First-principles data

When cubic BaFeO3 (Pm-3m) is calculated with r²SCAN, the unit cell volume (Z = 1) is 61.13 Å³ and the volume per atom is 12.23 Å³.